Computed values

formula, space group, system, functional, result
rhombohedral SrThAs₂, No. 166, -, hybrid DFT (HSE06), calculated band gap 0.74 eV
2H delafossite YCuO₂, -, -, DFT (r2SCAN), formation energy -2.59 eV per atom
rhombohedral ordered Sr₀.₅Ca₀.₅Se, No. 166, -, DFT (r2SCAN), density 4.17 g/cm³; energy above competing phases 10 meV/atom; cohesive energy 4.57 eV/atom
BaMg2Ge2, I4/mmm, -, DFT (r2SCAN), density 4.45 g/cm³; energy above competing phases -13 meV/atom; cohesive energy 3.20 eV/atom; states at Fermi level 0.17 per eV per atom
AlTaO4, I41md, "temperature: 300, grain: 20", DFT (r2SCAN), share of the heat-carrying phonons' scattering that is by four-phonon collisions at 300 K by the Boltzmann equation in r2SCAN 5 %; free path beyond which half of the heat is carried at 300 K by the Boltzmann equation in r2SCAN 39.8 nm
tetragonal WHfSi, No. 107, -, DFT (r2SCAN), calculated band gap 0.00 eV
tetragonal HgFe₂Se₂, No. 139, -, DFT (PBEsol), magnetic moment 0.00 μB per atom
orthorhombic Ba₃Ho₂O₆, No. 63, -, hybrid DFT (HSE06), volume 17.6 Å³ per atom
YCl, -, sheet, DFT-LDA, density of states within about 0.2 eV of the Fermi level 1.552 states/eV per atom
hexagonal AlRhCu₆, No. 187, -, DFT (PBEsol), bulk modulus 175 GPa
CsCr2OF5, I41md, -, DFT (PBE), largest atomic moment 2.14 μB; magnetisation 0.00 T; lead of parallel spins over the best other order -39 meV per magnetic atom
orthorhombic CrCoB₈, No. 18, -, DFT (r2SCAN), magnetic moment 0.00 μB per atom